First-principles data

We ran r2SCAN meta-GGA on hexagonal lithium cobalt phosphide Li2Co12P7 (P-6) and found that its first-neighbor distance r(Co–P) is 2.11 angstrom and its first-neighbor distance r(Li–P) is 2.69 angstrom.